formula; symmetry; method; volume of the unit cell [Å³]; number of atoms in the cell
CuPrGeH; P-3m1; r2SCAN meta-GGA; 130.4; 8